HSE06 + SOC predicts that CB electrons in bismuth zinc titanate in Cm, no. 8 has a S (900 K, doping 1e+18 cm⁻³) of -547 uV/K, a S (900 K, doping 1e+19 cm⁻³) of -350 uV/K and a S (900 K, doping 1e+20 cm⁻³) of -170 uV/K.